Computed values

formula & symmetry & method & calculated bandgap energy [eV] & experimental value \\
\hline
ZrTaSe4 & P-3m1 & r2SCAN+D3(BJ) & 0.00 & - \\
monoclinic AuBO$_2$ & P2$_1$/c & DFT-r2SCAN & 0.66 & - \\
NASICON-type TlTi$_2$(PO$_4$)$_3$ & - & DFT-r2SCAN & 3.04 & - \\
VSi2 & Fddd & DFT-HSE06 & 0.00 & VSi2 (P6222): band gap = 0 eV (a metal, no gap) \\